At the r2SCAN with spin–orbit coupling level, conduction-band electrons in C4H12F2Ga2N2O8P2 (No. 2) shows a peak τ-scaled power factor σS²/τ at 300 K of 3.7 ×10¹⁰ W/(m K² s), a peak τ-scaled power factor σS²/τ at 600 K of 9.9 ×10¹⁰ W/(m K² s) and a peak τ-scaled power factor σS²/τ at 900 K of 17 ×10¹⁰ W/(m K² s).

At the HSE06 with spin–orbit coupling level, conduction-band electrons in cesium platinum iodide (Cs2PtI6) (No. 225) shows a peak τ-scaled power factor σS²/τ at 300 K of 7.3 ×10¹⁰ W/(m K² s), a peak τ-scaled power factor σS²/τ at 600 K of 19 ×10¹⁰ W/(m K² s) and a peak τ-scaled power factor σS²/τ at 900 K of 30 ×10¹⁰ W/(m K² s).

At the r2SCAN with spin–orbit coupling level, valence-band holes in Ba2F5O2V (No. 2) (remark: The holes are so heavy that they may hop rather than move in bands, which the calculation assumes) shows a peak τ-scaled power factor σS²/τ at 300 K of 1.9 ×10¹⁰ W/(m K² s), a peak τ-scaled power factor σS²/τ at 600 K of 1.6 ×10¹⁰ W/(m K² s) and a peak τ-scaled power factor σS²/τ at 900 K of 1.5 ×10¹⁰ W/(m K² s).

According to HSE06 with spin–orbit coupling, valence-band holes in F5GaSn (No. 15) has a peak τ-scaled power factor σS²/τ at 300 K of 19 ×10¹⁰ W/(m K² s), a peak τ-scaled power factor σS²/τ at 600 K of 26 ×10¹⁰ W/(m K² s) and a peak τ-scaled power factor σS²/τ at 900 K of 29 ×10¹⁰ W/(m K² s).